We ran r2SCAN on Sc2Ti2CBi2 [I4/mmm, No. 139] and found that its 6s orbital population per Bi atom (occupied states) is 1.7, its bismuth 6s band centre (filled states only, Fermi level at zero) is -11.85 eV, its 6p orbital population per Bi atom (occupied states) is 3.9 and its bismuth 6p band centre (filled states only, Fermi level at zero) is -3.46 eV.
We ran r2SCAN on NiLa3Ca [C2/m, No. 12] and found that its 5d orbital population per La atom (occupied states) is 2.4, its lanthanum 5d band centre (filled states only, Fermi level at zero) is -1.15 eV, its 4f orbital population per La atom (occupied states) is 0.1, its lanthanum 4f band centre (filled states only, Fermi level at zero) is -1.12 eV, its 3d orbital population per Ni atom (occupied states) is 8.8 and its nickel 3d band centre (filled states only, Fermi level at zero) is -2.06 eV.